Simulation summary

When Be6SiO8 (P-42m) is calculated with r²SCAN, Reuss's bound at 300 K, the r2SCAN Reuss-averaged bulk modulus at room temperature is 185.8 GPa.